First-principles data

| formula | symmetry | method | E_form [eV/atom] |
|---|---|---|---|
| Sc4Mg3Ag3 | P2_1/m | r²SCAN | -0.19 |